r2SCAN+U predicts that PtVO4 (I4_1md) has a mean free path at which the normalized cumulative κph reaches 0.5 at 300 K in r²SCAN+U BTE calculations of 97.4 nm and a four-phonon scattering fraction for heat-carrying modes at 300 K from the Boltzmann transport equation with r2SCAN+U of 3.5 %.

r2SCAN+U gives SrVF5 (P2_1/c) a mean free path at which the normalized cumulative κph reaches 0.5 at 300 K in r²SCAN+U BTE calculations of 8.6 nm and a four-phonon scattering fraction for heat-carrying modes at 300 K from the Boltzmann transport equation with r2SCAN+U of 14.0 %.

r2SCAN+U gives NiPt3O6 (Pbam) a mean free path at which the normalized cumulative κph reaches 0.5 at 300 K in r²SCAN+U BTE calculations of 118.7 nm, a four-phonon scattering fraction for heat-carrying modes at 300 K from the Boltzmann transport equation with r2SCAN+U of 4.5 % and an enhancement of lattice thermal conductivity by isotopic purification at 300 K (r2SCAN+U) of 1.62 %.